| compound | space group | case | theory | remark | result |
|---|---|---|---|---|---|
| YMnAu4 | P4/mmm | - | r2SCAN meta-GGA | - | mean Bader basin volume (Y) 13.9 Å³; mean Bader basin volume (Mn) 11.8 Å³; mean Bader basin volume (Au) 22.0 Å³ |
| (001)-oriented Hf3TiO8 surface | I-42m, tetragonal | terminated by 2 O, with 2 Hf beneath, from the bulk band edges | r2SCAN meta-GGA | - | surface electron affinity 4.2 eV |
| rhombohedral LaCuO3 | - | uniaxial ε_[0001] = -3%, ε⊥ = 0 | r2SCAN meta-GGA | - | density of states within about 0.2 eV of the Fermi level 0.244 states/eV per atom; energy relative to the unstrained cell 10.82 meV/atom; uniaxial stress, positive in tension -9.844 GPa |
| (101)-oriented Bi8SiF6 surface | P422, tetragonal | - | r2SCAN meta-GGA | - | surface energy 0.1 J/m2 |
| FeTi3Sb2(PO4)6 | R3 | - | r²SCAN+U shifted to the HSE06 gap | - | refractive index at long wavelengths 1.82; electronic permittivity 3.30; refractive index at 589 nm 1.71; birefringence at long wavelengths 0.044; birefringence at 589 nm 0.154; onset of direct absorption at 1 per μm 1.84 eV |
| La6NiOs2Br3 | C2/m | - | r²SCAN+rVV10 | - | states at Fermi level with spin-orbit coupling 0.38 per eV per atom |
| VW2Mn5B2 | P4/mbm, tetragonal | - | r2SCAN meta-GGA | - | magnetisation 0.31 T; spin polarisation at Fermi level -63 % |
| Ba2PdAu3In4 | P-4m2, tetragonal | - | r2SCAN meta-GGA | - | mean Bader charge (Ba) 1.33 e; mean Bader charge (Pd) -0.74 e; mean Bader charge (Au) -1.11 e; mean Bader charge (In) 0.35 e |
| SrMgZn2Al2 | P-3m1, trigonal | - | r2SCAN meta-GGA | - | unscreened plasma energy of free electrons 5.05 eV; least unscreened plasma energy over polarisations 4.53 eV; lowest plasmon 12.01 eV; plasmonic quality −ε1/ε2 at 633 nm 0.13; sunlight absorbed by an opaque piece 37 %; daylight through a 10 nm film 14 % |
| KNiO2 | C2/m, monoclinic | - | r²SCAN+U | - | theoretical least direct gap 1.15 eV |
| Ca2Ni2Sn3 | C2/m, monoclinic | - | r2SCAN meta-GGA | - | permittivity at 633 nm (ε1) 0.23; permittivity at 633 nm (ε2) 18 |
| FeAlSi | P4mm | - | r2SCAN meta-GGA | - | energy of formation -0.2 eV/atom |
| Pd2TiTe6 | C2/m, monoclinic | - | r²SCAN+rVV10 | - | resistivity times mean free path along worst axis 37.1 ×10⁻¹⁶ Ω m² |
| Sc6Ge2P3Se | C2/m | - | r2SCAN meta-GGA | - | interband ε2 (0.5 eV) 35; interband ε2 (0.75 eV) 22; interband ε2 (1 eV) 17; interband ε2 (1.25 eV) 12; interband ε2 (1.5 eV) 11; interband ε2 (2 eV) 12 |
| Cs2VIBr5 | I4mm, tetragonal | - | r²SCAN+U+rVV10 | - | sizes of spin moments (with spin-orbit coupling, V) 1.12 μB; net spin moment (with spin-orbit coupling) 1.02 μB per formula unit |
| MgIn4Sn | C2/c | - | r2SCAN meta-GGA | - | mean Bader charge (Mg) 1.44 e; mean Bader charge (In) -0.15 e; mean Bader charge (Sn) -0.86 e |
| Ga3AlP4 | P3m1, trigonal | - | HSE06 hybrid DFT | doubtful: it includes the strain energy of another functional's geometry | energy of formation -0.6 eV/atom |
| AgPN2 | I-42d | - | HSE06 hybrid DFT | - | theoretical band gap 3.4 eV |
| RbLiSnF6 | P312, trigonal | - | DFT (PBEsol) | without LO-TO splitting | top optical phonon 544 cm-1 |
| RbLi2H3 | I4/mmm, tetragonal | - | r2SCAN meta-GGA | - | distance to the next valence band 1.96 eV |
| Pb2ZrTiO6 | R3m, rhombohedral | substitutional tin impurity at the titanium site | r²SCAN with HSE06 band edges | - | unpaired electrons (charge +1) 1; unpaired electrons (charge 0) 0.00 |
| Cs2TcI5Cl | I4mm, tetragonal | - | r²SCAN+rVV10 | - | volume 40 Å³/atom |
| Ra2PuTiO6 | Fm-3m, cubic | - | r2SCAN meta-GGA | - | mean electron mass 42.00 m_e |
| K4Re2OCl10 | I4/mmm, tetragonal | - | r²SCAN+rVV10 | - | vibrational free energy (50 K) 32 meV/atom; vibrational free energy (100 K) 27 meV/atom; vibrational free energy (200 K) 5 meV/atom; vibrational free energy (298 K) -27 meV/atom; vibrational free energy (600 K) -169 meV/atom; vibrational free energy (1000 K) -416 meV/atom |
| Cu2HfP2 | P-3m1, trigonal | biaxially strained by -1.5% in the (0001) plane | PET-OMAD-S (machine-learned potential) | - | lowest optical phonon at the zone centre (negative if imaginary) 113.5 cm⁻¹ |
| CrGeSe3 | R-3 | at 600 K | r²SCAN+rVV10 | - | frequency below which heat is carried in 100 nm grains (50%) 54 cm-1; frequency below which heat is carried in 100 nm grains (90%) 93 cm-1 |
| Zn5Se4S | R3m, rhombohedral | substitutional fluorine impurity at the selenium site, 3a site at (0, 0, 0.15) | HSE06 hybrid DFT | - | transition level above valence band (+1/-1) 2.04 eV; transition level below conduction band (+1/-1) 0.42 eV |
| SrAl4O7 | C2/c, monoclinic | substitutional sodium impurity at the aluminum site (site 1 of 2), 1 out of 8 | r²SCAN+rVV10 | - | substitution energy 8.4 eV |
| NiRuTe4 | P21/c | - | r2SCAN meta-GGA | - | field gradient Vzz (Ni) -2.33 ×10²¹ V/m²; field gradient's asymmetry (Ni) 0.84; quadrupole coupling size (Ni) 9.11 MHz; highest NQR line (Ni) 5.07 MHz; field gradient Vzz (Ru) -4.68 ×10²¹ V/m²; field gradient's asymmetry (Ru) 0.20 |
| Mo3Al8 | C2/m, monoclinic | - | r²SCAN + spin-orbit coupling | The undoped crystal's own electrons and holes change the coefficient by 10 μV/K or more up to 10²⁰ per cm³ at 300 K, up to 10²¹ at 600 K and up to 10²¹ at 900 K, and the second set's often at heavier doping and lower temperature too. Those values, of which some even have their sign reversed, hang on the overlap, and on giving electrons and holes the same relaxation time. HSE06 gives these bands a gap of 0.18 eV | undoped Seebeck coefficient with scattering by density of states (300 K) -85 μV/K; undoped Seebeck coefficient with scattering by density of states (600 K) -76 μV/K; undoped Seebeck coefficient with scattering by density of states (900 K) -69 μV/K |
| Al2Te5 | C2/m, monoclinic | substitutional nitrogen impurity at the tellurium site, lattice site 4i, frac. coords [0.18, 0, 0.61] | r²SCAN+rVV10 with HSE06 band edges | - | transition level above valence band (0/-1) 0.02 eV; transition level below conduction band (0/-1) 1.41 eV |
| Ge-fresnoite (Ba2TiGe2O8) | P4bm, tetragonal | - | r2SCAN meta-GGA | - | hydrostatic bulk modulus 72.6 GPa |